DFT results

According to r2SCAN, cubic GeSi2N4 in Fd-3m, No. 227 has a volume of the conventional unit cell of 490.7 Å³, a number of formula units Z of 8 and a volume per atom of 8.763 Å³.